Simulation summary

| Compound | Symmetry | System | Functional | Remark | Theoretical electronic band gap [eV] |
|---|---|---|---|---|---|
| CaTi2Ir2 | I4/mmm | - | HISS | - | 0.00 |
| CrPt₆Sn | P4/mmm, #123 | same cell size and shape as CrRh₆Sn | BLYP+SOC | - | 0.00 |
| elpasolite Cs₂KInF₆ | Fm3̄m, #225 | - | DD-r2SCANH with spin-orbit coupling | - | 11.19 |
| NbW | Cmmm | - | PBEsol+DMFT | - | 0.00 |
| Cs₂Cu(SeO₃)₂ | C2/m, #12 | - | DFT-HSE06 | - | 3.03 |
| HfVO₄ | C2/m, #12 | - | DFT-HSE06 | - | 3.04 |
| C₁₂H₁₁N₃OS | P1̄, #2 | - | DFT-HSE06 | - | 2.76 |
| ErAcO3 | Pnma | - | DFT-HSE06 | 4f levels left out | 5.87 |
| Ag₅Cu₄ | Fmm2, #42 | (010)-oriented surface, slab thickness = 11.8 Å | HSE12 | - | 0.00 |
| TaMoC₂ | P6̄, #174 | same cell size and shape as TaNbC₂ | DFT-HSE06 | - | 0.00 |
| Mg₂HgZn₂Se₅ | I4̄m2, #119 | - | DFT-HSE06 | - | 1.92 |
| HfZrN₂O | I4mm, #107 | pressurized to 9 GPa | DFT-PBEsol | - | 1.71 |
| MgScAuPt | P4mm, #99 | same cell size and shape as MgScIrPt | DFT-HSE06 | - | 0.00 |
| Cs₂NiRhS₄ | P2/c, #13 | -3% uniaxial deformation along [010], cell otherwise fixed | HSE12 | doubtful | 0.26 |
| Ba₄AgAuO₆ | Cmcm, #63 | - | DFT-HSE06 | - | 3.06 |
| Hg₃SnSe₂Te₂ | P4/mmm, #123 | same cell size and shape as Pb₃SnSe₂Te₂ | DFT-PBEsol | - | 0.00 |
| Co₃Mn₃S₈ | R3̄m, #166 | - | DFT-HSE06 | - | 0.00 |
| Zr₂SnN | P6₃/mmc, #194 | - | DFT-HSE06 | - | 0.00 |
| ZnHgPb₂O₆ | R3, #146 | - | HSE12+SOC | - | 0.91 |
| BaPtAg | P6̄m2, #187 | - | DFT-r2SCAN | - | 0.00 |
| BaCuAs | P63/mmc | - | DFT-HSE06 | - | 0.16 |
| layered perovskite dipotassium tetrafluorozincate | - | - | B3PW91 | - | 6.96 |
| europium hydride chloride | P4/nmm, #129 | - | DFT-HSE06 | - | 2.27 |
| TiTaCu | P4/nmm | (100) surface, 9.5 Å film | HSEsol | - | 0.00 |